DFT results

Q: What does MACE-MPA-0 (machine-learned potential) give for Fe2Pd5 in C2/c?
A: The atomic volume is 14.7 Å³ per atom.

Q: What does r2SCAN+rVV10 with HSE06 band edges give for monolayer ZnPS₃ stacked on monolayer InSe?
A: The barrier height for electrons going from InSe to ZnPS₃ is 0.737 eV.

Q: What does r2SCAN + spin-orbit coupling give for n-type conduction in orthorhombic sodium sulfide Na₂S₅ in Pnma?
A: The maximum PF/τ at room temperature is 14 ×10¹⁰ W/(m K² s), the maximum PF/τ at 600 K is 26 ×10¹⁰ W/(m K² s) and the maximum PF/τ at 900 K is 30 ×10¹⁰ W/(m K² s).

Q: What does r2SCAN meta-GGA give for tetragonal strontium copper oxide SrCu₂O₄ in I4₁/a?
A: The formation energy relative to the convex hull is 0.0 meV/atom, the atomization energy per atom is 4.46 eV per atom and the density ρ is 5.52 g/cm3.

Q: What does r2SCAN meta-GGA give for tetragonal niobium vanadium iron boride Nb₂VFe₅B₂ in P4/mbm?
A: The Nb 4d projected DOS at the Fermi level (states/eV per Nb atom) is 0.31, the V 3d projected DOS at the Fermi level (states/eV per V atom) is 0.28, the Fe 3d projected DOS at the Fermi level (states/eV per Fe atom) is 0.46 and the B 2p projected DOS at the Fermi level (states/eV per B atom) is 0.086.

Q: What does r2SCAN meta-GGA give for Ca2Ni in Cmcm?
A: The plasma frequency ω_p is 2.43 eV, the RMS Fermi velocity is 3.28 ×10⁵ m/s, the figure of merit ρ_0λ is 29.8 ×10⁻¹⁶ Ω m², the lowest plasma frequency ω_p is 2.25 eV, the largest principal plasma frequency is 2.68 eV and the ρ × λ (best axis) is 22.4 ×10⁻¹⁶ Ω m².

Q: What does r2SCAN+rVV10 give for MoO₂ (10-1) [P2₁/c] on NiSi₂ (111) [Fm-3m]?
A: The interfacial work of separation is 1.58 J/m^2, the shortest interatomic distance across the interface is 1.66 angstrom and the contact potential difference is 0.112 eV.

Q: What does r2SCAN+rVV10 give for monoclinic PuCs₃Sb₂Te₆ in C2/m?
A: The computed direct gap E_g^dir is 0.96 eV and the computed E_g (with SOC) is 0.85 eV.

Q: What does HSE06 hybrid DFT give for CuMoO4 in P-1?
A: The computed band-gap energy is 3.67 eV.

Q: What does HSE06 hybrid DFT give for amorphous O₆₆.₆₇Hf₃₃.₃₃ (remark: a learned potential made the glass)?
A: The computed tail-to-tail band gap is 5.62 eV.

Task: estimate the r2SCAN+rVV10 with HSE06 band edges result for Nb on Te's site in Cs2TeI6 in Fm-3m (in equilibrium with the phases into which the crystal would decompose).
Answer: defect formation energy ΔH_D,q (q = +1, E_F = E_V) -0.66 eV, defect formation energy ΔH_D,q (q = 0, E_F = E_V) 0.14 eV and defect formation energy ΔH_D,q (q = -1, E_F = E_V) 1.92 eV

Q: What does PET-OMat-S (machine-learned potential) give for tetragonal intermetallic Cr₂Tl in I4/mmm?
A: The wavenumber of the lowest-lying optical phonon at the Brillouin zone centre (negative if imaginary) is 95.36 cm⁻¹.